Computed values

crystal  symmetry  method  conventional cell volume (9 atoms) [Å³]  volume per atom [Å³]
hexagonal Ge2V  P6222, hexagonal  DFT-r2SCAN  130.0  14.44